When Mo$_{3}$Cr (space group #123) is calculated with PBEsol+DMFT, the electronic heat capacity coefficient is 5.952 mJ/(mol K²). When PbRuO$_{3}$ (space group #62) (at p = 6 GPa) is calculated with PBEsol+DMFT, the electronic heat capacity coefficient is 18.750 mJ/(mol K²). We ran PBEsol+DMFT on GeV$_{2}$C$_{2}$Sn (space group #156) (at the lattice parameters of GeSi$_{2}$C$_{2}$Sn) and found that its electronic heat capacity coefficient is 13.830 mJ/(mol K²). When Ni$_{5}$Pb (space group #65) (at the lattice parameters of Ni$_{5}$Ge) is calculated with PBEsol+DMFT, the electronic heat capacity coefficient is 22.338 mJ/(mol K²). We ran PBEsol+DMFT on T′-lanthanum cuprate (La2CuO4) (space group #139) ([001]–[110] shear strain: +3.6%) and found that its electronic heat capacity coefficient is 2.653 mJ/(mol K²). We ran PBEsol+DMFT on CoNiCu (space group #156) and found that its electronic heat capacity coefficient is 49.26 mJ/(mol K²). We ran PBEsol+DMFT on NbMo$_{3}$CN$_{3}$ (space group #156) and found that its electronic heat capacity coefficient is 7.640 mJ/(mol K²). We ran PBEsol+DMFT on MnCoSi$_{4}$ (space group #123) and found that its electronic heat capacity coefficient is 11.016 mJ/(mol K²).